Computed values

Calculations on Ni₄As₅Se₃ (R3) with r²SCAN yield a conventional cell volume (hexagonal axes, Z = 3) of 590.4 Å³ and a volume per atom of 16.40 Å³. Calculations on Tl₃SbS₃ (R3m) with GGA-PBE yield a conventional cell volume (hexagonal axes, 21 atoms) of 631.9 Å³. With GGA-PBEsol, we obtain for Cs₅CuSb₂ (R3̄m) a conventional cell volume (hexagonal axes) of 1016 Å³, a number of formula units Z of 3 and a volume per atom of 42.35 Å³. Calculations on silicon diselenide (I4̄2d) with HSE yield a conventional cell volume of 2529 Å³ and a number of atoms in the cell of 48.